Computed values

Nb$_{3}$Mn$_{8}$Ga in P3m1 by r²SCAN => mean Bader charge (Nb) 0.68 e, mean Bader charge (Mn) -0.23 e, mean Bader charge (Ga) -0.20 e
platinum disulphide (0001) surface in R$\bar{3}$m by r2SCAN+rVV10 => surface energy 0.17 J/m²
CdIn$_{2}$SnN$_{4}$ in Pmn2$_{1}$ by r2SCAN+rVV10 => volume 15.5 Å³ per atom
YNbO$_{2}$(TeO$_{3}$)$_{2}$ in Cmce by r²SCAN (remark: has imaginary modes; without LO-TO splitting) => top optical phonon 939 cm⁻¹